Calculated properties

| Formula | Space group | Theory | Conventional cell volume [Å³] | Number of atoms in the cell |
|---|---|---|---|---|
| LiVNCl | P-6m2 | PBEsol | 93.67 | 8 |